Calculated properties

crystal; symmetry; method; result
PtAgC; P-3; r2SCAN; unit cell volume (Z = 24) 921.6 Å³
KCaBN2; I-4m2; PET-MAD-S 1.6 (machine-learned potential); unit cell volume (10 atoms) 205.5 Å³
Cd4S3Se; Pm; r2SCAN; "unit cell volume 210.4 Å³; number of formula units Z 1"
In2GaBSb4; Pmm2; r2SCAN+SOC; unit cell volume (Z = 1) 230.8 Å³
TaMoAsP; Imm2; PET-OMat-S (machine-learned potential); unit cell volume (Z = 2) 129.1 Å³
WPtNi; P4/nmm; HSE06; "unit cell volume 85.14 Å³; number of atoms in the cell 6"
silver thioaluminate (AgAlS2); P4_2/m; r2SCAN; "unit cell volume 221.3 Å³; number of formula units Z 2; volume per atom 27.66 Å³"
Li2In2SiS6; Cc; vdW-DF3-opt2; "unit cell volume (Z = 4) 954.8 Å³; volume per atom 21.70 Å³"
half-Heusler TiRhSb; F-43m; r2SCAN; "unit cell volume 227.5 Å³; number of atoms in the cell 12; volume per atom 18.96 Å³"
C14H6CaCuN2O8; P2_1/c; r2SCAN+rVV10; "unit cell volume (64 atoms) 671.4 Å³; volume per atom 10.49 Å³"
KCd; P6_3/mmc; r2SCAN; "unit cell volume (12 atoms) 430.8 Å³; volume per atom 35.90 Å³"
LiCd2AlS4; Pm; HSEsol; "unit cell volume 174.7 Å³; number of atoms in the cell 8"
Ba2SiN2Cl2; C2/m; LDA; unit cell volume (Z = 2) 336.9 Å³
Zn2BeS3; Cmc2_1; r2SCAN; "unit cell volume 427.4 Å³; number of atoms in the cell 24; volume per atom 17.81 Å³"
BeGeN2; Pna2_1; r2SCAN; "unit cell volume 147.8 Å³; number of atoms in the cell 16"
Sr5Si2N6; C2/c; HSE06; "unit cell volume 858.5 Å³; number of atoms in the cell 52"